Formula; Symmetry; System; Theory; Result
GePS; Pnma; temperature: 300; HSE; BTE-predicted c-direction phonon thermal conductivity κ_ph at 300 K in HSE06 4.31 W m-1 K-1
HgZnSeS; R3m; temperature: 300; HSE; BTE-predicted c-direction phonon thermal conductivity κ_ph at 300 K in HSE06 2.84 W m-1 K-1
Lu2Hf2O7; C2/m; temperature: 300; HSE; BTE-predicted c-direction phonon thermal conductivity κ_ph at 300 K in HSE06 5.33 W m-1 K-1
WMoGe2As2; Cm; temperature: 300; HSE; "BTE-predicted c-direction phonon thermal conductivity κ_ph at 300 K in HSE06 18.89 W m-1 K-1; HSE06 isotope effect P = κ_pure/κ_nat − 1 on the lattice thermal conductivity at 300 K 8.3 %"